DFT results

Q: What does r2SCAN meta-GGA give for Y2IrPtGa4 (Amm2)?
A: The number of electrons in occupied 4d states per Y atom is 2.0, the barycentre of the filled part of the Y 4d band referenced to the Fermi energy is -2.69 eV, the number of electrons in occupied 5d states per Ir atom is 8.0, the barycentre of the filled part of the Ir 5d band referenced to the Fermi energy is -2.60 eV, the number of electrons in occupied 5d states per Pt atom is 8.9 and the barycentre of the filled part of the Pt 5d band referenced to the Fermi energy is -3.73 eV.

Q: What does r2SCAN+rVV10 with HSE06 band edges give for the N_S defect in BaS2 (C2/c, monoclinic) (Δμ at the growth limit of lowest defect ΔH_f)?
A: The formation energy ΔE_f with the Fermi level at the center of the bandgap is 3.75 eV.

Task: estimate the r2SCAN meta-GGA result for L10 FePt (P4/mmm).
Answer: shear modulus μ 89 GPa and elastic modulus 234 GPa

Q: What does PET-OMat-S (machine-learned potential) give for FeCr2S4 (C2/m) (at 12 GPa)?
A: The wavenumber of the lowest-lying optical phonon at the Brillouin zone centre (negative if imaginary) is 175.7 cm^-1.